First-principles data

BaEuI4 [C2/c] by r2SCAN+rVV10 => volume of the conventional unit cell (24 atoms) 1083 Å³
HfZrTi2O8 [P-4m2] by MACE-MPA-0 (machine-learned potential) => unit cell volume (12 atoms) 158.6 Å³, volume per atom 13.22 Å³
Cu3Pd2Ca [P6/mmm] by r²SCAN => unit-cell volume (Z = 1) 95.40 Å³
1T-TiS2 [P-3m1] by PBE0 => volume of the unit cell 66.00 Å³, number of formula units Z 1
B1 potassium fluoride by r2SCAN+D3(BJ)-ATM => conventional cell volume (Z = 4) 148.2 Å³, volume per atom 18.53 Å³
AlRu2Ce2 [Cmce] by r²SCAN => volume of the conventional unit cell 409.6 Å³, number of formula units Z 4, volume per atom 20.48 Å³
TaVCB [P-6m2] by MACE-MPA-0 (machine-learned potential) => unit-cell volume 50.41 Å³, number of atoms in the cell 4
B2 lead sulphide by PET-MAD-S 1.6 (machine-learned potential) => unit cell volume (Z = 1) 47.98 Å³, volume per atom 23.99 Å³
Cu4LaCaGe4 [C2/m] by GGA-PBE => cell volume (20 atoms) 362.7 Å³
C8H12Se4 [P-1] by vdW-DF3-opt2 => unit cell volume 283.5 Å³, number of atoms in the cell 24
VTaSr2O6 [P4/mbm] by r2SCAN+U => unit cell volume 248.8 Å³, number of formula units Z 2, volume per atom 12.44 Å³
GaMgCa2N3 [Cm] by r²SCAN => volume of the unit cell (14 atoms) 198.2 Å³, volume per atom 14.16 Å³